r2SCAN shifted to the HSE06 gap gives Sr2GdBiO6 [P2_1/c, #14] a RI (long-wavelength limit) of 2.00, a high-frequency relative permittivity of 4.00, a refractive index at a wavelength of 589 nm of 2.06, an optical birefringence (λ → ∞) of 0.014, a refractive-index anisotropy at 589 nm of 0.014 and an Abbe number of 23.
r2SCAN+rVV10 shifted to the HSE06 gap gives C12H34Gd2N2O26P4 [P-1, #2] a RI (long-wavelength limit) of 1.59, a high-frequency relative permittivity of 2.53, a refractive index at a wavelength of 589 nm of 1.60, an optical birefringence (λ → ∞) of 0.048, a refractive-index anisotropy at 589 nm of 0.051 and an Abbe number of 65.
r2SCAN shifted to the HSE06 gap gives SrAg2GaF8 [P2/m, #10] a RI (long-wavelength limit) of 2.22, a high-frequency relative permittivity of 4.93, a refractive index at a wavelength of 589 nm of 1.42, an optical birefringence (λ → ∞) of 1.525, a refractive-index anisotropy at 589 nm of 0.824 and a photon energy hν at the 1 per micron onset of direct absorption of 0.88 eV.
r2SCAN+U shifted to the HSE06 gap predicts that Rb2MnZr3O8 [R3m, #160] has a RI (long-wavelength limit) of 1.81, a high-frequency relative permittivity of 3.26, a refractive index at a wavelength of 589 nm of 1.84, an optical birefringence (λ → ∞) of 0.138, a refractive-index anisotropy at 589 nm of 0.150 and an Abbe number of 36.
r2SCAN+rVV10 shifted to the HSE06 gap gives CeSe2I2 [C2/m, #12] a RI (long-wavelength limit) of 2.55, a high-frequency relative permittivity of 6.49, a refractive index at a wavelength of 589 nm of 2.76, an optical birefringence (λ → ∞) of 0.203, a refractive-index anisotropy at 589 nm of 1.025 and a photon energy hν at the 1 per micron onset of direct absorption of 1.64 eV.
r2SCAN shifted to the HSE06 gap predicts that Eu7Cl2F12 [P-6, #174] has a RI (long-wavelength limit) of 1.72, a high-frequency relative permittivity of 2.97, a refractive index at a wavelength of 589 nm of 1.76, an optical birefringence (λ → ∞) of 0.012, a refractive-index anisotropy at 589 nm of 0.015 and an Abbe number of 23.
r2SCAN shifted to the HSE06 gap predicts that AgPd2F5 [C2/m, #12] has a RI (long-wavelength limit) of 1.89, a high-frequency relative permittivity of 3.56, a refractive index at a wavelength of 589 nm of 1.97, an optical birefringence (λ → ∞) of 0.086, a refractive-index anisotropy at 589 nm of 0.097 and a photon energy hν at the 1 per micron onset of direct absorption of 2.59 eV.
r2SCAN+rVV10 shifted to the HSE06 gap gives C18H10O3S3 [P-1, #2] a RI (long-wavelength limit) of 2.06, a high-frequency relative permittivity of 4.24, a refractive index at a wavelength of 589 nm of 2.69, an optical birefringence (λ → ∞) of 0.595, a refractive-index anisotropy at 589 nm of 1.893 and a photon energy hν at the 1 per micron onset of direct absorption of 1.95 eV.
r2SCAN shifted to the HSE06 gap gives cubanite (CuFe2S3) [Pnma] a RI (long-wavelength limit) of 3.14, a high-frequency relative permittivity of 9.87, a refractive index at a wavelength of 589 nm of 4.28, an optical birefringence (λ → ∞) of 0.147, a refractive-index anisotropy at 589 nm of 0.590 and a photon energy hν at the 1 per micron onset of direct absorption of 2.07 eV.
r2SCAN+rVV10 shifted to the HSE06 gap gives K2NpBr6 [P-31m, #162] a RI (long-wavelength limit) of 1.72, a high-frequency relative permittivity of 2.95, a refractive index at a wavelength of 589 nm of 1.76, an optical birefringence (λ → ∞) of 0.016, a refractive-index anisotropy at 589 nm of 0.018 and an Abbe number of 24.
r2SCAN+rVV10 shifted to the HSE06 gap gives C10H18CuN6S2 [P-1, #2] a RI (long-wavelength limit) of 1.97, a high-frequency relative permittivity of 3.89, a refractive index at a wavelength of 589 nm of 2.18, an optical birefringence (λ → ∞) of 0.623, a refractive-index anisotropy at 589 nm of 0.995 and a photon energy hν at the 1 per micron onset of direct absorption of 2.31 eV.
r2SCAN shifted to the HSE06 gap gives Cs2Mg3NpF12 [R-3m, #166] a RI (long-wavelength limit) of 1.45, a high-frequency relative permittivity of 2.10, a refractive index at a wavelength of 589 nm of 1.46, an optical birefringence (λ → ∞) of 0.010, a refractive-index anisotropy at 589 nm of 0.010 and an Abbe number of 88.
r2SCAN shifted to the HSE06 gap predicts that LaCoN3 [C2/m, #12] has a RI (long-wavelength limit) of 3.03, a high-frequency relative permittivity of 9.21, a refractive index at a wavelength of 589 nm of 3.54, an optical birefringence (λ → ∞) of 1.264, a refractive-index anisotropy at 589 nm of 1.938 and a photon energy hν at the 1 per micron onset of direct absorption of 1.85 eV.
r2SCAN+rVV10 shifted to the HSE06 gap predicts that CsAg2YBr6 [R3, #146] has a RI (long-wavelength limit) of 1.93, a high-frequency relative permittivity of 3.74, a refractive index at a wavelength of 589 nm of 1.99, an optical birefringence (λ → ∞) of 0.013, a refractive-index anisotropy at 589 nm of 0.016 and an Abbe number of 22.
r2SCAN shifted to the HSE06 gap gives SrLa2Cu2O6 [I4/mmm, #139] a RI (long-wavelength limit) of 2.29, a high-frequency relative permittivity of 5.25, a refractive index at a wavelength of 589 nm of 2.45, an optical birefringence (λ → ∞) of 0.339, a refractive-index anisotropy at 589 nm of 0.496 and an Abbe number of 8.6.
r2SCAN+rVV10 shifted to the HSE06 gap gives Sr5Bi2Sb2 [Cmce, #64] a RI (long-wavelength limit) of 3.23, a high-frequency relative permittivity of 10.5, a refractive index at a wavelength of 589 nm of 3.84, an optical birefringence (λ → ∞) of 0.089, a refractive-index anisotropy at 589 nm of 0.192 and a photon energy hν at the 1 per micron onset of direct absorption of 0.77 eV.
r2SCAN+rVV10 shifted to the HSE06 gap gives K3AsS3 [P213] a RI (long-wavelength limit) of 1.98, a high-frequency relative permittivity of 3.90, a refractive index at a wavelength of 589 nm of 2.06, an Abbe number of 15, a photon energy hν at the 1 per micron onset of direct absorption of 3.60 eV and a calculated absorption onset relative to the band gap of 0.02 eV.
r2SCAN+rVV10 shifted to the HSE06 gap predicts that PbInNpBr6 [P-31c, #163] has a RI (long-wavelength limit) of 1.95, a high-frequency relative permittivity of 3.80, a refractive index at a wavelength of 589 nm of 2.01, an optical birefringence (λ → ∞) of 0.014, a refractive-index anisotropy at 589 nm of 0.011 and an Abbe number of 23.
r2SCAN+rVV10 shifted to the HSE06 gap predicts that BiAlSe3 [Ama2] has a RI (long-wavelength limit) of 2.89, a high-frequency relative permittivity of 8.33, a refractive index at a wavelength of 589 nm of 3.29, an optical birefringence (λ → ∞) of 0.041, a refractive-index anisotropy at 589 nm of 0.058 and a photon energy hν at the 1 per micron onset of direct absorption of 2.56 eV.
r2SCAN shifted to the HSE06 gap gives ErBiGeO5 [Pbca, #61] a RI (long-wavelength limit) of 2.01, a high-frequency relative permittivity of 4.03, a refractive index at a wavelength of 589 nm of 2.05, an optical birefringence (λ → ∞) of 0.012, a refractive-index anisotropy at 589 nm of 0.014 and an Abbe number of 32.
r2SCAN shifted to the HSE06 gap + spin-orbit coupling gives Pb2HgO2I2 [C2/m, #12] a RI (long-wavelength limit) of 2.54, a high-frequency relative permittivity of 6.48, a refractive index at a wavelength of 589 nm of 2.76, an optical birefringence (λ → ∞) of 0.225, a refractive-index anisotropy at 589 nm of 0.317 and a photon energy hν at the 1 per micron onset of direct absorption of 2.81 eV.
r2SCAN shifted to the HSE06 gap predicts that InMoO4F [C2/m] has a RI (long-wavelength limit) of 1.79, a high-frequency relative permittivity of 3.21, a refractive index at a wavelength of 589 nm of 1.83, an optical birefringence (λ → ∞) of 0.035, a refractive-index anisotropy at 589 nm of 0.038 and an Abbe number of 31.
r2SCAN+rVV10 shifted to the HSE06 gap predicts that C19H16N2O2S [P-1, #2] has a RI (long-wavelength limit) of 1.89, a high-frequency relative permittivity of 3.59, a refractive index at a wavelength of 589 nm of 2.00, an optical birefringence (λ → ∞) of 0.560, a refractive-index anisotropy at 589 nm of 0.705 and an Abbe number of 8.2.
r2SCAN shifted to the HSE06 gap predicts that LiScW2O8 [C2/c, #15] has a RI (long-wavelength limit) of 2.14, a high-frequency relative permittivity of 4.60, a refractive index at a wavelength of 589 nm of 2.20, an optical birefringence (λ → ∞) of 0.117, a refractive-index anisotropy at 589 nm of 0.128 and an Abbe number of 28.
r2SCAN shifted to the HSE06 gap predicts that Cd2UOsO8 [Cmmm, #65] has a RI (long-wavelength limit) of 2.43, a high-frequency relative permittivity of 5.90, a refractive index at a wavelength of 589 nm of 2.50, an optical birefringence (λ → ∞) of 0.473, a refractive-index anisotropy at 589 nm of 0.667 and a photon energy hν at the 1 per micron onset of direct absorption of 1.65 eV.
r2SCAN shifted to the HSE06 gap gives Rb3Eu(BO3)2 [Pnnm, #58] a RI (long-wavelength limit) of 1.72, a high-frequency relative permittivity of 2.97, a refractive index at a wavelength of 589 nm of 1.83, an optical birefringence (λ → ∞) of 0.118, a refractive-index anisotropy at 589 nm of 0.229 and a photon energy hν at the 1 per micron onset of direct absorption of 2.58 eV.
r2SCAN shifted to the HSE06 gap gives Ti2ON2 [P1, #1] a RI (long-wavelength limit) of 2.99, a high-frequency relative permittivity of 8.95, a refractive index at a wavelength of 589 nm of 3.33, an optical birefringence (λ → ∞) of 0.078, a refractive-index anisotropy at 589 nm of 0.135 and a photon energy hν at the 1 per micron onset of direct absorption of 2.39 eV.
r2SCAN shifted to the HSE06 gap predicts that SrCa2SbN [P4/mmm, #123] has a RI (long-wavelength limit) of 2.83, a high-frequency relative permittivity of 8.03, a refractive index at a wavelength of 589 nm of 3.17, an optical birefringence (λ → ∞) of 0.109, a refractive-index anisotropy at 589 nm of 0.043 and a photon energy hν at the 1 per micron onset of direct absorption of 1.04 eV.
r2SCAN shifted to the HSE06 gap gives Pb3P4O13 [P-1, #2] a RI (long-wavelength limit) of 1.83, a high-frequency relative permittivity of 3.36, a refractive index at a wavelength of 589 nm of 1.86, an optical birefringence (λ → ∞) of 0.013, a refractive-index anisotropy at 589 nm of 0.015 and an Abbe number of 41.
r2SCAN+rVV10 shifted to the HSE06 gap predicts that C26H24N2O6 [P-1, #2] has a RI (long-wavelength limit) of 1.87, a high-frequency relative permittivity of 3.50, a refractive index at a wavelength of 589 nm of 1.97, an optical birefringence (λ → ∞) of 0.453, a refractive-index anisotropy at 589 nm of 0.551 and a photon energy hν at the 1 per micron onset of direct absorption of 3.04 eV.
r2SCAN shifted to the HSE06 gap predicts that NaPr2OsO6 [P2_1/c, #14] has a RI (long-wavelength limit) of 2.14, a high-frequency relative permittivity of 4.57, a refractive index at a wavelength of 589 nm of 2.22, an optical birefringence (λ → ∞) of 0.081, a refractive-index anisotropy at 589 nm of 0.116 and a photon energy hν at the 1 per micron onset of direct absorption of 2.76 eV.
r2SCAN+U+rVV10 shifted to the HSE06 gap gives Mn3SnCl8 [R-3m, #166] a RI (long-wavelength limit) of 1.92, a high-frequency relative permittivity of 3.67, a refractive index at a wavelength of 589 nm of 1.97, an optical birefringence (λ → ∞) of 0.083, a refractive-index anisotropy at 589 nm of 0.091 and an Abbe number of 25.